Computed values

Calculations on orthorhombic BFe2Ni (space group Pnma) with r2SCAN meta-GGA yield a unit-cell volume (Z = 4) of 156.3 Å³.

Calculations on K2Mg5B4N8 (space group C2/c) with r2SCAN meta-GGA yield a unit cell volume (76 atoms) of 1175 Å³.

With r2SCAN meta-GGA, we obtain for cubic CoMn (space group Pm-3m) a unit-cell volume of 24.66 Å³, a number of atoms in the cell of 2 and a volume per atom of 12.33 Å³.

With r2SCAN meta-GGA, we obtain for Hf5MnRh4 (space group P4/mmm) a volume of the conventional unit cell of 168.5 Å³, a number of formula units Z of 1 and a volume per atom of 16.85 Å³.

With r2SCAN meta-GGA, we obtain for monoclinic Ir2PtRh2 (space group C2/m) a unit-cell volume (10 atoms) of 142.0 Å³.

With WC, we obtain for BaMgZn2Al2 (space group P-3m1) a unit-cell volume of 133.5 Å³, a number of formula units Z of 1 and a volume per atom of 22.25 Å³.

With r2SCAN meta-GGA, we obtain for orthorhombic CoNiZr6 (space group Amm2) a volume of the unit cell of 316.8 Å³ and a number of formula units Z of 2.

With r2SCAN meta-GGA, we obtain for orthorhombic CrLaS3 (space group Pnma) a conventional cell volume of 396.6 Å³ and a number of formula units Z of 4.

With r2SCAN meta-GGA, we obtain for tetragonal Ir16Mn10P3 (space group P4/mmm) a cell volume V of 400.5 Å³ and a number of formula units Z of 1.

With PET-MAD (a learned potential that was trained on r²SCAN), at its own relaxed structure and not DFT's, we obtain for ottemannite Sn2S3 (space group Pnma) a volume of the unit cell (20 atoms) of 493.0 Å³ and a volume per atom of 24.65 Å³.

Calculations on monoclinic CsInTe2 (space group C2/c) with DFT (PBEsol) yield a conventional cell volume (64 atoms) of 2709 Å³.

Calculations on trigonal C5Si (space group P3m1) with r2SCAN meta-GGA yield a volume of the unit cell of 43.41 Å³ and a number of atoms in the cell of 6.

Calculations on MnFe2Pd3 (space group P2/m) with PET-OMat-S (machine-learned potential) yield a unit cell volume of 85.21 Å³ and a number of atoms in the cell of 6.

With HSE06 hybrid DFT, we obtain for Mg3AuGa3Ge2 (space group P-62m) a volume of the conventional unit cell (Z = 1) of 165.7 Å³ and a volume per atom of 18.41 Å³.

With r2SCAN meta-GGA, we obtain for monoclinic La3Mg3Ru2 (space group C2/m) a volume of the unit cell of 412.3 Å³, a number of atoms in the cell of 16 and a volume per atom of 25.77 Å³.

With r2SCAN meta-GGA, we obtain for monoclinic AsFeSe (space group P2_1/c) a unit cell volume (Z = 4) of 188.3 Å³.